Experimentally, unstrained YVO4 (I41/amd) has a band gap of 3.7 eV (phosphor host, Eu activated).
Q: What does vdW-DF-cx give for zircon-type YVO4 ([001]–[100] shear strain: +4.5%)?
A: The calculated VBM–CBM gap is 2.9 eV.

Q: What does r2SCAN+SOC give for electrons in ScGaO3 (P63/mmc)?
A: The S (600 K, doping 1e+18 cm⁻³) is -464 μV K⁻¹, the S (600 K, doping 1e+19 cm⁻³) is -270 μV K⁻¹ and the S (600 K, doping 1e+20 cm⁻³) is -111 μV K⁻¹.